{"compound": "diamond (C)", "system": "Ce at a substitutional site", "method": "HSE06", "zero-phonon transition energy for electron capture by the q = +1 defect [eV]": 3.92, "average phonon energy for electron capture in charge state +1 [meV]": 65}
{"compound": "Zn₃CdO₄", "space_group": "R3̄m, #166", "method": "PBEsol", "elastic stiffness c33 [GPa]": 281.8, "elastic stiffness c44 [GPa]": 58.32, "isotropic Poisson ratio (VRH)": 0.347, "longitudinal sound speed in the polycrystalline material [km/s]": 5.897, "transverse wave speed cT in a polycrystalline solid [km/s]": 2.855, "elastic-constant Debye temperature TD [K]": 436.6}